crystal & symmetry & case & functional & adsorption energy for CO bound to a cationic metal or metalloid centre [eV] & adsorption energy for H2O bound to a cationic metal or metalloid centre [eV] & ΔΔE_ads(CO − H2O) at a metal/metalloid ion site [eV] \\
\hline
Cu2Ti3O7 & P-1 & (110) surface, on: cation & r2SCAN+U & -1.03 & -0.96 & -0.08 \\